DFT results

With r2SCAN, we obtain for Al2Ag2MgSr in P-3m1, #164 a R at λ = 450 nm of 64 %, a R at λ = 550 nm of 52 %, a R at λ = 633 nm of 58 % and a R at λ = 650 nm of 61 %.
With PBEsol+DMFT at 600 K with a fixed double counting, we obtain for Pd3FeHfSc3Sb4 in R3m, #160 (double counting: fixed, bands: pbesol, kelvin: 600) a DMFT magnetic-ion character of the band-edge states (lesser of the two edge values, 0 if there is no gap or a broad band defines it) of 0.00 %.
With PBEsol, we obtain for Lu2NS in P63/mmc, #194 a minimum optical phonon frequency ω_min at the Γ point (imaginary modes negative) of 70.78 cm^-1, a ρab (phonon-limited, 300 K) of 16.11 μΩ·cm, a c-axis electron-phonon resistivity at 300 K of 114.3 μΩ·cm, an EPC constant λ of 0.349 and a conduction-electron mean free path at 300 K of 7.445 nm.
Calculations on Sr2Cr3As2O2 in I4/mmm (spins ferromagnetic) with MS1 yield a magnetic moment of 0.99 μ_B/atom.
Calculations on Ag3SnF7 in Cm with r²SCAN shifted to the HSE06 gap yield a n (λ = 589 nm, E nearly ⊥ bc) of 1.68, a refractive index n along [010] at λ = 589 nm of 1.69 and an index of refraction at 589 nm for light polarized 5° from the c-axis of 1.69.
Calculations on ZrHfCSe in P63mc, #186 with r2SCAN yield a resistivity–mean free path product along the worst axis of 54.7 ×10⁻¹⁶ Ω m².
With r²SCAN+rVV10, we obtain for a hexagonal NiSb(10-11)/chalcopyrite CuInTe2(103) junction a shortest film–substrate distance of 2.48 Å and an interfacial dipole of -0.38 eV.
Calculations on RbIrTe2 in R-3m with r²SCAN+rVV10 shifted to the HSE06 gap yield an ordinary-ray index of refraction at a wavelength of 589 nm of 4.80 and a refractive index nc at 589 nm of 3.05.
With r2SCAN, we obtain for Co2Ba2Ge2C in P-1, #2 a number of electrons in occupied 4p states per Ge atom of 3.4, an occupied Ge 4p band center relative to the Fermi level of -2.44 eV, a number of electrons in occupied 2p states per C atom of 3.4 and an occupied C 2p band center relative to the Fermi level of -3.58 eV.
With r2SCAN, we obtain for CrNb5CN5 in Pm, #6 (remark: not the ground state) a density of states N(E) averaged over approximately EF ± 0.4 eV of 0.371 states/eV per atom, a spin polarization near the Fermi level of 6.44 % and a highest spin moment of any atom of 2.750 μ_B.
Calculations on Cd2Pb4O4BrCl3 in P1, #1 ((010) biaxial strain, ε = +0.75%) with r²SCAN+rVV10 yield an average electron effective mass of 0.48 m₀.
With r²SCAN shifted to the HSE06 gap, we obtain for PdCdNa2F6 in P21/c, #14 a refractive index extrapolated to infinite wavelength of 1.53, an ε∞ of 2.33, a refractive index at a wavelength of 589 nm of 1.54, a long-wavelength birefringence of 0.078, a 589 nm birefringence of 0.086 and an Abbe number of 44.
With r2SCAN, we obtain for La2CuGa in Fm-3m a formation enthalpy of -0.36 eV per atom.
Calculations on SnIn2CaO6 in R3, #146 with MS-PBEl (remark: doubtful) yield a harmonic mean of the directional hole effective masses of 3.088 m₀.
Calculations on YInAl in P-6m2 with r2SCAN yield a number of electrons in occupied 3p states per Al atom of 2.2 and an occupied Al 3p band center relative to the Fermi level of -2.99 eV.
With r2SCAN, we obtain for PtCaSr2Ba in P4/mmm, #123 a number of interstitial electrons per formula unit of 0.26.
Calculations on HfTi3C3N in Amm2, #38 with SevenNet-l3i5 (machine-learned potential) yield a minimum optical phonon frequency ω_min at the Γ point (imaginary modes negative) of 166.3 cm^-1.
Calculations on ZrScB4 in P6/mmm, #191 with r2SCAN yield a NN B–B separation of 1.82 Å, a NN Sc–B separation of 2.53 Å and a NN Zr–B separation of 2.55 Å.
With HLE16, we obtain for Ba2Pb2SbSe2Br in I4/mmm a direction-averaged optical dielectric constant of 7.427 and a directionally averaged long-wavelength refractive index of 2.725.
With r²SCAN+rVV10, we obtain for an orthorhombic In4Te3(010)/tetragonal HgCdTe2(100) [zincblende (110)] junction an ideal work of separation (W_sep) of 0.32 J/m2, a shortest film–substrate distance of 2.95 Å and an interfacial dipole of -0.25 eV.
Calculations on ordered Hg0.5Cd0.5S in R-3m, #166 with r²SCAN+rVV10 yield a volume per atom of 25.9 Å³/atom.
Calculations on electron transport in SnRb2As2 in Ibam, #72 with r²SCAN+SOC yield a S at carrier concentration 1e+18 cm⁻³ and T = 600 K of -678 μV/K, a S at carrier concentration 1e+19 cm⁻³ and T = 600 K of -483 μV/K, a S at carrier concentration 1e+20 cm⁻³ and T = 600 K of -305 μV/K and a S at carrier concentration 1e+21 cm⁻³ and T = 600 K of -145 μV/K.
Calculations on Al_{Zr} in wurtsalt ZrZnN2 (reservoirs: phases into which the host would decompose) with r²SCAN with HSE06 band edges yield a formation energy with the Fermi level at midgap of 1.59 eV.
With r2SCAN, we obtain for BiSc6As2Te3 in C2/m, #12 a N_5p(EF) of Te in states/(eV·Te atom) of 0.056.
With a search for other structures (r²SCAN, from learned potentials' guesses), we obtain for Y3Se2S2 in C2/m, #12 an energy of the lowest competing structure found in a search relative to this crystal of 2 meV/atom.
Calculations on Pb_{Bi} in Bi2Si3O9 in P63/m, #176 (growth conditions most conducive to defect formation) with r²SCAN with HSE06 band edges yield a formation energy with the Fermi level at midgap of 0.13 eV.
Calculations on Hf3GeB in Cmcm, #63 with r2SCAN yield a number of electrons in occupied 5d states per Hf atom of 3.0, an occupied Hf 5d band center relative to the Fermi level of -2.02 eV, a number of electrons in occupied 4s states per Ge atom of 1.3, an occupied Ge 4s band center relative to the Fermi level of -8.89 eV, a number of electrons in occupied 4p states per Ge atom of 3.1 and an occupied Ge 4p band center relative to the Fermi level of -2.73 eV.
With r2SCAN, we obtain for Cr3GeN in P-421m an imaginary part of the interband dielectric function at 3 eV of 12 and an imaginary part of the interband dielectric function at 5 eV of 9.4.
Calculations on Sn6Au3Ni in P21/c, #14 with r2SCAN yield a NN Ni–Sn separation of 2.57 Å and a NN Au–Sn separation of 2.75 Å.
With PBEsol, we obtain for LiNbCu4 in F-43m a minimum optical phonon frequency ω_min at the Γ point (imaginary modes negative) of 89.57 cm^-1.
With r²SCAN+rVV10, we obtain for C16H14Cl2N2O2 in P-1, #2 a C44 of 11.7 GPa, a C55 of 4.4 GPa, a C66 of 9.5 GPa, a C14 of -1.3 GPa, a C15 of -0.1 GPa and a C16 of -0.5 GPa.
With derived from the RPA on the volume (on r²SCAN's orbitals), we obtain for Tc2Th2C3 in C2/m, #12 a volumetric thorium density ρ_Th (RPA) of 7.08 g/cm^3.